formula	symmetry	functional	result
Ti4C2AsS	P-6m2, #187	r²SCAN	plasma energy 3.29 eV; rms electron group velocity at EF 3.62 ×10⁵ m/s; resistivity–mean free path product (ρλ) 17.1 ×10⁻¹⁶ Ω m²; minimum plasma energy ħω_p 2.88 eV; max. plasma freq. 3.48 eV; ρλ product along the best axis 14.7 ×10⁻¹⁶ Ω m²
low-temperature phase MnBi	P63/mmc	r²SCAN	plasma energy 5.19 eV; rms electron group velocity at EF 8.17 ×10⁵ m/s; resistivity–mean free path product (ρλ) 16.7 ×10⁻¹⁶ Ω m²; minimum plasma energy ħω_p 5.17 eV; max. plasma freq. 5.23 eV; ρλ product along the best axis 15.7 ×10⁻¹⁶ Ω m²
NiSr2AsO6	Fm-3m, #225	r²SCAN+U	plasma energy 1.37 eV; rms electron group velocity at EF 1.02 ×10⁵ m/s; resistivity–mean free path product (ρλ) 31.4 ×10⁻¹⁶ Ω m²; degree of transport spin polarisation -100 %
Zn2LaGe	P4/mmm, #123	r²SCAN	plasma energy 5.41 eV; rms electron group velocity at EF 7.85 ×10⁵ m/s; resistivity–mean free path product (ρλ) 13.8 ×10⁻¹⁶ Ω m²; minimum plasma energy ħω_p 5.30 eV; max. plasma freq. 5.62 eV; ρλ product along the best axis 13.3 ×10⁻¹⁶ Ω m²
CaLa2Cu	Cmcm	r²SCAN	plasma energy 2.47 eV; rms electron group velocity at EF 2.88 ×10⁵ m/s; resistivity–mean free path product (ρλ) 24.5 ×10⁻¹⁶ Ω m²; minimum plasma energy ħω_p 2.09 eV; max. plasma freq. 2.75 eV; ρλ product along the best axis 20.9 ×10⁻¹⁶ Ω m²
Hf2FePt	P4/mmm	r²SCAN	plasma energy 5.23 eV; rms electron group velocity at EF 5.48 ×10⁵ m/s; resistivity–mean free path product (ρλ) 10.5 ×10⁻¹⁶ Ω m²; minimum plasma energy ħω_p 4.66 eV; max. plasma freq. 5.49 eV; ρλ product along the best axis 9.61 ×10⁻¹⁶ Ω m²
Rh4TiSr2As3	P-4m2, #115	r²SCAN	plasma energy 2.43 eV; rms electron group velocity at EF 2.83 ×10⁵ m/s; resistivity–mean free path product (ρλ) 26.5 ×10⁻¹⁶ Ω m²; minimum plasma energy ħω_p 1.68 eV; max. plasma freq. 2.73 eV; ρλ product along the best axis 22.1 ×10⁻¹⁶ Ω m²
HfScY2N4	P2/m, #10	r²SCAN	plasma energy 5.06 eV; rms electron group velocity at EF 9.34 ×10⁵ m/s; resistivity–mean free path product (ρλ) 18.1 ×10⁻¹⁶ Ω m²; minimum plasma energy ħω_p 4.89 eV; max. plasma freq. 5.20 eV; ρλ product along the best axis 17.4 ×10⁻¹⁶ Ω m²
ZnHgF6	P-1, #2	r²SCAN	plasma energy 0.86 eV; rms electron group velocity at EF 1.54 ×10⁵ m/s; resistivity–mean free path product (ρλ) 108 ×10⁻¹⁶ Ω m²; minimum plasma energy ħω_p 0.71 eV; max. plasma freq. 1.00 eV; ρλ product along the best axis 81.9 ×10⁻¹⁶ Ω m²
Y5Fe2Au	I4/mcm	r²SCAN	plasma energy 1.75 eV; rms electron group velocity at EF 1.99 ×10⁵ m/s; resistivity–mean free path product (ρλ) 36.6 ×10⁻¹⁶ Ω m²; minimum plasma energy ħω_p 1.68 eV; max. plasma freq. 1.78 eV; ρλ product along the best axis 34.7 ×10⁻¹⁶ Ω m²
La6PtIn3	Pnnm	r²SCAN	plasma energy 1.79 eV; rms electron group velocity at EF 2.06 ×10⁵ m/s; resistivity–mean free path product (ρλ) 34.2 ×10⁻¹⁶ Ω m²; minimum plasma energy ħω_p 1.64 eV; max. plasma freq. 1.91 eV; ρλ product along the best axis 31.0 ×10⁻¹⁶ Ω m²
CuLa2Si3	Imm2, #44	r²SCAN	plasma energy 3.13 eV; rms electron group velocity at EF 4.11 ×10⁵ m/s; resistivity–mean free path product (ρλ) 22.8 ×10⁻¹⁶ Ω m²; minimum plasma energy ħω_p 2.70 eV; max. plasma freq. 3.42 eV; ρλ product along the best axis 19.4 ×10⁻¹⁶ Ω m²
Nb3MoRu2	Cmmm	r²SCAN	plasma energy 4.45 eV; rms electron group velocity at EF 4.38 ×10⁵ m/s; resistivity–mean free path product (ρλ) 12.5 ×10⁻¹⁶ Ω m²; minimum plasma energy ħω_p 3.32 eV; max. plasma freq. 4.99 eV; ρλ product along the best axis 9.68 ×10⁻¹⁶ Ω m²
Co6WV	P-6m2, #187	r²SCAN	plasma energy 2.73 eV; rms electron group velocity at EF 3.67 ×10⁵ m/s; resistivity–mean free path product (ρλ) 28.3 ×10⁻¹⁶ Ω m²; minimum plasma energy ħω_p 2.55 eV; max. plasma freq. 3.04 eV; ρλ product along the best axis 20.8 ×10⁻¹⁶ Ω m²
AgScY2O	P4/mmm, #123	r²SCAN	plasma energy 2.89 eV; rms electron group velocity at EF 2.80 ×10⁵ m/s; resistivity–mean free path product (ρλ) 17.6 ×10⁻¹⁶ Ω m²; minimum plasma energy ħω_p 2.59 eV; max. plasma freq. 3.03 eV; ρλ product along the best axis 16.4 ×10⁻¹⁶ Ω m²
RhLiH3	Pm-3m, #221	r²SCAN	plasma energy 6.58 eV; rms electron group velocity at EF 10.2 ×10⁵ m/s; resistivity–mean free path product (ρλ) 11.6 ×10⁻¹⁶ Ω m²
MgAg2Rb3Br9	P-3m1, #164	r²SCAN+rVV10	plasma energy 1.34 eV; rms electron group velocity at EF 3.32 ×10⁵ m/s; resistivity–mean free path product (ρλ) 93.4 ×10⁻¹⁶ Ω m²; minimum plasma energy ħω_p 1.03 eV; max. plasma freq. 1.47 eV; ρλ product along the best axis 78.8 ×10⁻¹⁶ Ω m²
ScY2LaAs4	P2/m, #10	r²SCAN+rVV10	plasma energy 1.47 eV; rms electron group velocity at EF 5.02 ×10⁵ m/s; resistivity–mean free path product (ρλ) 118 ×10⁻¹⁶ Ω m²; minimum plasma energy ħω_p 1.38 eV; max. plasma freq. 1.64 eV; ρλ product along the best axis 99.2 ×10⁻¹⁶ Ω m²
Pt3Pd6CaSr2	R-3m, #166	r²SCAN	plasma energy 2.78 eV; rms electron group velocity at EF 2.67 ×10⁵ m/s; resistivity–mean free path product (ρλ) 20.3 ×10⁻¹⁶ Ω m²; minimum plasma energy ħω_p 2.47 eV; max. plasma freq. 2.92 eV; ρλ product along the best axis 18.7 ×10⁻¹⁶ Ω m²
Mo7Hf	Im-3m, #229	r²SCAN	plasma energy 6.69 eV; rms electron group velocity at EF 7.77 ×10⁵ m/s; resistivity–mean free path product (ρλ) 9.15 ×10⁻¹⁶ Ω m²
Fe9ZrSc2	R-3m, #166	r²SCAN	plasma energy 3.24 eV; rms electron group velocity at EF 3.21 ×10⁵ m/s; resistivity–mean free path product (ρλ) 17.2 ×10⁻¹⁶ Ω m²; minimum plasma energy ħω_p 2.73 eV; max. plasma freq. 3.47 eV; ρλ product along the best axis 15.1 ×10⁻¹⁶ Ω m²
Y2SiSe	C2/c, #15	r²SCAN	plasma energy 1.89 eV; rms electron group velocity at EF 5.13 ×10⁵ m/s; resistivity–mean free path product (ρλ) 73.7 ×10⁻¹⁶ Ω m²; minimum plasma energy ħω_p 1.72 eV; max. plasma freq. 2.08 eV; ρλ product along the best axis 61.1 ×10⁻¹⁶ Ω m²
Zr4NS5	C2/m, #12	r²SCAN	plasma energy 2.50 eV; rms electron group velocity at EF 4.18 ×10⁵ m/s; resistivity–mean free path product (ρλ) 34.9 ×10⁻¹⁶ Ω m²; minimum plasma energy ħω_p 1.28 eV; max. plasma freq. 3.64 eV; ρλ product along the best axis 17.1 ×10⁻¹⁶ Ω m²
Ca2Mg3Rh2	C2/m	r²SCAN	plasma energy 4.46 eV; rms electron group velocity at EF 6.03 ×10⁵ m/s; resistivity–mean free path product (ρλ) 15.4 ×10⁻¹⁶ Ω m²; minimum plasma energy ħω_p 3.89 eV; max. plasma freq. 4.81 eV; ρλ product along the best axis 12.9 ×10⁻¹⁶ Ω m²
AlMnCo2	P4/mmm, #123	r²SCAN	plasma energy 3.35 eV; rms electron group velocity at EF 3.37 ×10⁵ m/s; resistivity–mean free path product (ρλ) 15.9 ×10⁻¹⁶ Ω m²; minimum plasma energy ħω_p 3.22 eV; max. plasma freq. 3.41 eV; ρλ product along the best axis 15.9 ×10⁻¹⁶ Ω m²
PtTe5	C2/m, #12	r²SCAN+rVV10	plasma energy 4.74 eV; rms electron group velocity at EF 8.97 ×10⁵ m/s; resistivity–mean free path product (ρλ) 21.2 ×10⁻¹⁶ Ω m²; minimum plasma energy ħω_p 2.70 eV; max. plasma freq. 7.18 eV; ρλ product along the best axis 10.1 ×10⁻¹⁶ Ω m²
Ba5LaTe6	C2/m	r²SCAN+rVV10	plasma energy 2.17 eV; rms electron group velocity at EF 5.23 ×10⁵ m/s; resistivity–mean free path product (ρλ) 56.1 ×10⁻¹⁶ Ω m²; minimum plasma energy ħω_p 2.06 eV; max. plasma freq. 2.37 eV; ρλ product along the best axis 47.4 ×10⁻¹⁶ Ω m²
Am2KF8	C2/m, #12	r²SCAN	plasma energy 0.31 eV; rms electron group velocity at EF 0.25 ×10⁵ m/s; resistivity–mean free path product (ρλ) 135 ×10⁻¹⁶ Ω m²; minimum plasma energy ħω_p 0.21 eV; max. plasma freq. 0.42 eV; ρλ product along the best axis 83.9 ×10⁻¹⁶ Ω m²
Y3Pd3Zn	Cmcm	r²SCAN	plasma energy 3.12 eV; rms electron group velocity at EF 3.52 ×10⁵ m/s; resistivity–mean free path product (ρλ) 19.8 ×10⁻¹⁶ Ω m²; minimum plasma energy ħω_p 1.94 eV; max. plasma freq. 4.11 eV; ρλ product along the best axis 13.1 ×10⁻¹⁶ Ω m²
Ba3Ir	P63/mcm	r²SCAN+rVV10	plasma energy 2.28 eV; rms electron group velocity at EF 3.75 ×10⁵ m/s; resistivity–mean free path product (ρλ) 36.3 ×10⁻¹⁶ Ω m²; minimum plasma energy ħω_p 2.17 eV; max. plasma freq. 2.49 eV; ρλ product along the best axis 31.4 ×10⁻¹⁶ Ω m²
Cu2PdSiS4	I-42m	r²SCAN	plasma energy 1.88 eV; rms electron group velocity at EF 2.32 ×10⁵ m/s; resistivity–mean free path product (ρλ) 37.1 ×10⁻¹⁶ Ω m²; minimum plasma energy ħω_p 1.50 eV; max. plasma freq. 2.04 eV; ρλ product along the best axis 32.4 ×10⁻¹⁶ Ω m²
Re3V2Ti	P4/mmm, #123	r²SCAN	plasma energy 5.75 eV; rms electron group velocity at EF 6.22 ×10⁵ m/s; resistivity–mean free path product (ρλ) 9.90 ×10⁻¹⁶ Ω m²; minimum plasma energy ħω_p 5.39 eV; max. plasma freq. 5.92 eV; ρλ product along the best axis 9.56 ×10⁻¹⁶ Ω m²